compound	space group	theory	absorption cross section per unit volume of a small sphere in water from 400 to 700 nm [μm²/μm³]	absorption cross section per unit volume of a small sphere in water from 700 to 1350 nm [μm²/μm³]
Ba₃YbRu₂O₉	P6₃/mmc, No. 194	r²SCAN	7.6	4.2
Y5SbS4	Immm	r²SCAN	36	11
SrNi3Sn2	P63/mmc	r²SCAN	26	7.1
Mg12PtIn3	P4/mmm	r²SCAN	9.5	1.8
Y5RuAg2	Pbam	r²SCAN	19	7.1